Calculated properties

Compound; Symmetry; Case; Functional; Remark; Result
yttrium platinum antimonide; F-43m; neutral platinum monovacancy (VPt), Pt-rich chemical potentials; r2SCAN meta-GGA; -; "formation energy without structural relaxation 1.99 eV; net magnetic moment change Δμ 0.0 μ_B"
Fr2MoOCl5; I4mm; -; r²SCAN+U+rVV10; -; "m* of holes parallel to the (001) plane 8.4 m_e; mh* (∥ c) 5.6 m_e"
BaMg6Au4 intermetallic; P-6m2; -; r2SCAN meta-GGA; -; "L* (CIELAB colour) 89; CIE 1976 a* coordinate -4; b* value 4; chroma (C*ab) 6"
Cr4ZnGeC2; P-6m2; -; r2SCAN meta-GGA; metallic, and in good metals electrons carry most of the heat; "B/G 1.52; longitudinal speed of sound 5.92 km s⁻¹; vt 3.50 km s⁻¹; Debye velocity 3.88 km s⁻¹; Debye temperature (ΘD) 504 K; minimum phonon thermal conductivity 1.4 W m⁻¹ K⁻¹"
α-MnAs; P63/mmc; -; r2SCAN meta-GGA; -; "unsigned quadrupole coupling constant (QCC) of As 12.5 MHz; highest zero-field quadrupole resonance frequency of the As nuclei 6.26 MHz"
SrPd3P (strontium palladium phosphide); Cm; -; r2SCAN meta-GGA; -; "Pd 4d electron count per atom (filled states) 9.4; centre of gravity of the occupied Pd 4d states with respect to the Fermi energy -3.05 eV; P 3p electron count per atom (filled states) 3.8; centre of gravity of the occupied P 3p states with respect to the Fermi energy -4.39 eV"
GaN/Al0.8Si0.2O1.37N0.15 interface; -; -; r²SCAN with hybrid band edges; a learned potential made the glass; hole barrier height 0.919 eV
Ca3MgCu2 intermetallic; P4/mmm; (100) biaxial strain, ε = +1%; HSE06 hybrid DFT; -; average volume per atom 26.7 Å3/atom